DFT results

Q: What does PET-OMat-S+D3(BJ) (machine-learned potential) give for Mg₂Zn₃CdS₂Se₄ [P1]?
A: The volume of the conventional unit cell (12 atoms) is 281.8 Å³.

Q: What does HSE06+D3 give for C₄H₅ClN₂O₄ [P2₁/c]?
A: The cell volume V is 651.5 Å³ and the number of formula units Z is 4.

Q: What does DFT (PBEsol) give for Na7LiO8 [C2/m]?
A: The volume of the conventional unit cell (32 atoms) is 380.4 Å³.

Task: estimate the r²SCAN+rVV10 result for FeIr₄Mg₃ [P4/mmm].
Answer: unit cell volume 113.3 Å³ and number of atoms in the cell 8

Task: estimate the r2SCAN meta-GGA result for PtGaSi2 [Cmcm].
Answer: unit-cell volume (160 atoms) 2837 Å³

Q: What does HSE06 hybrid DFT give for Pb2TiNbO6 [P4/mmm]?
A: The unit cell volume (Z = 1) is 126.7 Å³.

Q: What does r²SCANh give for Ba₂LaAgTi₄O₁₂ [Amm2]?
A: The cell volume V (40 atoms) is 491.2 Å³ and the volume per atom is 12.28 Å³.

Q: What does DFT (PBEsol) give for Pt6CoNiSi8 [Cm]?
A: The volume of the unit cell (32 atoms) is 451.0 Å³.

Task: estimate the r2SCAN meta-GGA result for HfZr4Ga [P4/mmm].
Answer: unit cell volume 130.4 Å³ and number of atoms in the cell 6

Task: estimate the optB88-vdW result for SnZnSeTe [Pm].
Answer: unit cell volume 125.6 Å³, number of formula units Z 1 and volume per atom 31.41 Å³

Q: What does r²SCAN+rVV10 give for PdTi₂Se₆ [C2/m]?
A: The unit cell volume (18 atoms) is 395.1 Å³ and the volume per atom is 21.95 Å³.

Q: What does r2SCAN meta-GGA give for Hf(CO₃)₂ [P2₁/c]?
A: The volume of the conventional unit cell (Z = 2) is 230.2 Å³.

Task: estimate the DFT (PBEsol) result for ScPtNS [P4/mmm].
Answer: cell volume V (4 atoms) 56.02 Å³ and volume per atom 14.01 Å³

Q: What does r²SCAN0 give for Sr4Bi2Se [I4/mmm]?
A: The volume of the conventional unit cell is 557.8 Å³ and the number of atoms in the cell is 14.

Q: What does DFT (PBE) give for ordered Mg₀.₅Zn₀.₅O [P4/mmm]?
A: The unit cell volume (4 atoms) is 39.65 Å³.

Q: What does r²SCAN+U+rVV10 give for FeF₄ [I4/m]?
A: The cell volume is 477.6 Å³ and the number of formula units Z is 8.